Calculated properties

formula	symmetry	case	theory	remark	result
monoclinic La2ZnPdO6	P2_1/c, monoclinic	Zn_La, chemical potential limit: equilibrium with host decomposition phases	r2SCAN with HSE06 band edges	-	formation energy E_f of the defect with charge +1 for a Fermi level at the top of the valence band 3.05 eV; formation energy E_f of the defect with charge 0 for a Fermi level at the top of the valence band 3.26 eV; formation energy E_f of the defect with charge -1 for a Fermi level at the top of the valence band 3.71 eV
rhombohedral Bi6SeO12	R-3, rhombohedral	Sn_Bi, chemical potential limit: equilibrium with host decomposition phases	r2SCAN with HSE06 band edges	-	formation energy E_f of the defect with charge 0 for a Fermi level at the top of the valence band 1.61 eV; formation energy E_f of the defect with charge -1 for a Fermi level at the top of the valence band 4.52 eV
B2AsP	P-4m2	As vacancy, in the growth that favours it most	r2SCAN with HSE06 band edges	further charges may be stable	formation energy E_f of the defect with charge +2 for a Fermi level at the top of the valence band 5.37 eV; formation energy E_f of the defect with charge +1 for a Fermi level at the top of the valence band 4.55 eV; formation energy E_f of the defect with charge 0 for a Fermi level at the top of the valence band 5.36 eV; formation energy E_f of the defect with charge -1 for a Fermi level at the top of the valence band 7.16 eV; formation energy E_f of the defect with charge -2 for a Fermi level at the top of the valence band 9.30 eV
ZB InP	-	Si_In, optimal growth conditions for forming the defect	r2SCAN+rVV10 with HSE06 band edges	further charges may be stable	formation energy E_f of the defect with charge +1 for a Fermi level at the top of the valence band -0.56 eV; formation energy E_f of the defect with charge 0 for a Fermi level at the top of the valence band 0.85 eV
GaVO4	C2/m	Ga vacancy, in the growth that favours it most	r2SCAN with HSE06 band edges	further charges may be stable	formation energy E_f of the defect with charge +3 for a Fermi level at the top of the valence band 1.76 eV; formation energy E_f of the defect with charge +2 for a Fermi level at the top of the valence band 2.41 eV; formation energy E_f of the defect with charge +1 for a Fermi level at the top of the valence band 3.36 eV; formation energy E_f of the defect with charge 0 for a Fermi level at the top of the valence band 4.98 eV; formation energy E_f of the defect with charge -1 for a Fermi level at the top of the valence band 6.71 eV; formation energy E_f of the defect with charge -3 for a Fermi level at the top of the valence band 9.40 eV
brannerite-type CdV2O6	C2/m	V on Cd's site, in the growth that favours it most	r2SCAN with HSE06 band edges	further charges may be stable	formation energy E_f of the defect with charge +3 for a Fermi level at the top of the valence band -5.75 eV; formation energy E_f of the defect with charge +2 for a Fermi level at the top of the valence band -3.75 eV; formation energy E_f of the defect with charge +1 for a Fermi level at the top of the valence band -2.01 eV; formation energy E_f of the defect with charge 0 for a Fermi level at the top of the valence band 0.66 eV
monoclinic K2Ca6Si4O15	P2/c, monoclinic	Li_Ca, crystallographic site 2e at (0, 0.7, 0.25), synthesis conditions most favoring the defect	r2SCAN with HSE06 band edges	further charges may be stable	formation energy E_f of the defect with charge 0 for a Fermi level at the top of the valence band 1.32 eV; formation energy E_f of the defect with charge -1 for a Fermi level at the top of the valence band 2.79 eV
TlPt2Se3	P-3m1	S on Se's site, in the growth that favours it most	r2SCAN with HSE06 band edges	-	formation energy E_f of the defect with charge 0 for a Fermi level at the top of the valence band 0.08 eV
Sc2SeS2	Immm	F on Se's site, in the growth that favours it most	r2SCAN with HSE06 band edges	-	formation energy E_f of the defect with charge +1 for a Fermi level at the top of the valence band -0.38 eV; formation energy E_f of the defect with charge 0 for a Fermi level at the top of the valence band 1.72 eV
rhombohedral LaAlO3	R-3c	Al vacancy, in the growth that favours it most	r2SCAN with HSE06 band edges	further charges may be stable	formation energy E_f of the defect with charge -3 for a Fermi level at the top of the valence band 9.01 eV
AgMg2InSe4	I-42m	Fe on Mg's site, in the growth that favours it most	r2SCAN+rVV10 with HSE06 band edges	-	formation energy E_f of the defect with charge +1 for a Fermi level at the top of the valence band -0.62 eV; formation energy E_f of the defect with charge 0 for a Fermi level at the top of the valence band 0.31 eV; formation energy E_f of the defect with charge -1 for a Fermi level at the top of the valence band 2.76 eV
monoclinic Be2Ge2As3P	C2, monoclinic	Be_Ge, optimal growth conditions for forming the defect	r2SCAN with HSE06 band edges	further charges may be stable	formation energy E_f of the defect with charge 0 for a Fermi level at the top of the valence band 1.59 eV; formation energy E_f of the defect with charge -1 for a Fermi level at the top of the valence band 1.63 eV; formation energy E_f of the defect with charge -2 for a Fermi level at the top of the valence band 1.77 eV
high-temperature monoclinic BiPO4	-	O_i, optimal growth conditions for forming the defect	r2SCAN with HSE06 band edges	further charges may be stable	formation energy E_f of the defect with charge +1 for a Fermi level at the top of the valence band 2.31 eV; formation energy E_f of the defect with charge 0 for a Fermi level at the top of the valence band 3.18 eV; formation energy E_f of the defect with charge -1 for a Fermi level at the top of the valence band 5.71 eV; formation energy E_f of the defect with charge -2 for a Fermi level at the top of the valence band 7.82 eV
tetragonal SrMg3SiN4	I4_1/a, tetragonal	Li_Mg, 16f site at (0.02, 0.41, 0.56), most favorable growth conditions for the defect	r2SCAN with HSE06 band edges	further charges may be stable	formation energy E_f of the defect with charge 0 for a Fermi level at the top of the valence band 1.53 eV; formation energy E_f of the defect with charge -1 for a Fermi level at the top of the valence band 2.20 eV
orthorhombic perovskite YScO3	-	V_Sc, optimal growth conditions for forming the defect	r2SCAN with HSE06 band edges	further charges may be stable	formation energy E_f of the defect with charge +1 for a Fermi level at the top of the valence band 4.56 eV; formation energy E_f of the defect with charge 0 for a Fermi level at the top of the valence band 6.24 eV; formation energy E_f of the defect with charge -1 for a Fermi level at the top of the valence band 7.43 eV; formation energy E_f of the defect with charge -2 for a Fermi level at the top of the valence band 8.23 eV; formation energy E_f of the defect with charge -3 for a Fermi level at the top of the valence band 9.62 eV
RbIO4	I41/a	Sr on Rb's site, in equilibrium with the phases into which the crystal would decompose	r2SCAN with HSE06 band edges	further charges may be stable	formation energy E_f of the defect with charge +1 for a Fermi level at the top of the valence band -2.67 eV